When a Pd(110)/ThOS(001) stack, fit 2 is calculated with r²SCAN+rVV10 (remark: this method failed a lab check: work of separation), the work of interfacial separation is 1.88 J m-2. When BaCrNiAs2 (space group I-4m2) (at p = 8 GPa) is calculated with DFT (PBEsol), the lowest ω_opt(Γ) (< 0 if imaginary) is 114.1 cm⁻¹. When HgMgZnS2Se (space group Pm) is calculated with hybrid DFT (HSE06), the volumetric mass density is 5.020 g/cm3, the mean NN distance is 2.450 Å, the unit-cell parameter a is 7.049 Å, the lattice parameter b is 4.060 Å, the c lattice constant is 10.29 Å and the angle between the a and c axes of the conventional cell is 103.2 deg. We ran DFT (r2SCAN) on Nb4MoRu3 (space group Pmmm) and found that its interband contribution to ε_2 at 3 eV is 28 and its interband contribution to ε_2 at 5 eV is 19. When a NbPd3(101)/LaSb(100) stack is calculated with r²SCAN+rVV10, the work of interfacial separation is 2.38 J m-2, the smallest cross-interface atomic separation is 2.59 Å and the contact potential difference Φ(NbPd3) − Φ(LaSb) is 0.589 eV. When PrCd3 (space group Fm-3m) is calculated with DFT (r2SCAN), the volumetric mass density is 8.21 g/cm3, the ΔE vs. competing phases is 10 meV atom⁻¹ and the electronic density of states at the Fermi level N(E_F) is 0.33 per eV per atom. We ran DFT (PBEsol) on RuIr3 (space group Pm-3m) (lattice parameters set to ZrIr3 values) and found that its mean NN distance is 2.783 Å and its average distance from the Ru site to its 12 nearest neighbors is 2.783 Å. When Sc3CSb (space group Pm-3m) is calculated with DFT (r2SCAN) (remark: metallic, and in good metals electrons carry most of the heat), the B/G is 1.33, the longitudinal speed of sound is 6.64 km s⁻¹, the transverse elastic wave velocity v_t is 4.07 km s⁻¹, the mean sound velocity v_m is 4.49 km s⁻¹, the Debye characteristic temperature is 507 K and the minimal lattice thermal conductivity (k_min) is 1.2 W m⁻¹ K⁻¹.